Calculations on orthorhombic Pt2AuO6 (space group Pnnm, #58) with r²SCAN yield a magnetic moment of 0.00 μB/formula unit.
Calculations on monoclinic LaYTi2O4N2 (space group Pc, #7) with r²SCAN yield a total magnetic moment of 0.00 μB/formula unit.
With r²SCAN, we obtain for hexagonal Y2FeIr3 (space group P6_3/mmc, #194) a net moment per formula unit of 0.00 μB.
With DFT-LDA, we obtain for rhombohedral LiNi5 (space group R32, #155) (remark: another spin order may be lower) a total moment μ_tot of 2.58 μB per formula unit.